[HSE06 with spin–orbit coupling] α-Sr2V2O7, conduction electrons (remark: The electrons are so heavy that they may hop rather than move in bands, which the calculation assumes): thermopower at 900 K for a doping level of 1e+18 cm⁻³ = -813 uV/K, thermopower at 900 K for a doping level of 1e+19 cm⁻³ = -614 uV/K, thermopower at 900 K for a doping level of 1e+20 cm⁻³ = -416 uV/K, thermopower at 900 K for a doping level of 1e+21 cm⁻³ = -218 uV/K
[SCAN] antiperovskite Ti3InN, under biaxial strain of +1.2% in the (111) plane: calculated bandgap energy = 0.0 eV
[r²SCAN+rVV10] monoclinic Hf2TiS6 [C2/m], (20-1)-oriented surface, terminated by 3 S, with Hf2Ti beneath, from the bulk band edges: CBM depth below vacuum = 5.7 eV
[DFT-r2SCAN] orthorhombic LaNi5Si2 [Immm]: B_0 = 145 GPa
[DFT-PBEsol] orthorhombic Ru4Ni2Pd3 [Immm]: D(E) averaged from about 0.2 eV below to about 0.2 eV above E_F = 1.263 states/eV per atom
[DFT-HSE06] tetragonal CaAgCu2F8 [I-4]: calculated bandgap energy = 2.2 eV
[DFT-r2SCAN] hexagonal Al(IO3)3 [P6_3], (11-20)-oriented surface, O-terminated, with IO, half a plane of O, O, 2 I, half a plane of O, O, O and O beneath: surface relaxation Δz of the outer O atoms (relative to the slab center, outward positive) = -1.32 Å
[r²SCAN with spin–orbit coupling] tetragonal Co4Ir [I4/m]: spin magnetisation = 1.70 T
[DFT-r2SCAN] monoclinic Ti4Mo3 [C2/m], under biaxial strain of +1.5% in the (100) plane: cell length a = 9.463 Å, lattice constant b = 4.537 Å, length of lattice vector c = 5.364 Å, calculated density = 6.961 g cm⁻³, mean nearest-neighbour distance = 2.653 Å, min. Mo–1NN distance = 2.595 Å
[DFT-r2SCAN] orthorhombic TiV2Ga3 [Cmmm]: 4p orbital population per Ga atom (occupied states) = 2.4, band center ε_4p − E_F of occupied Ga states = -3.74 eV
[DFT-r2SCAN] hexagonal SrAg4Al6 [P-6m2]: strontium electric field gradient (V_zz) = -3.07 ×10²¹ V/m², η_Q(Sr) = 0.00, abs(C_Q) for Sr = 22.6 MHz, max. NQR freq. (Sr) = 3.77 MHz
[DFT-r2SCAN] tetragonal ScTaSi2O8 [I-4m2]: calculated E_g^dir = 4.40 eV, calculated band gap with SOC = 4.15 eV
[HISS] monoclinic FeAsO4 [P2_1/c], (010)-oriented surface, 12.2 Å thin film (remark: not the ground state): largest local spin magnetic moment μ_spin = 4.160 μ_B
[r²SCAN+U] orthorhombic AgPuO3 [Pnma]: magnetic moment per atom = 0.6 Bohr magnetons per atom
[MACE-MPA-0 (machine-learned potential)] rhombohedral Ba2Pd6GaAs [R-3m]: volume per atom = 23 A^3/atom
[DFT-r2SCAN] Fe7Ir [I4/mmm]: average Bader charge of Fe = 0.18 e, average Bader charge of Ir = -1.25 e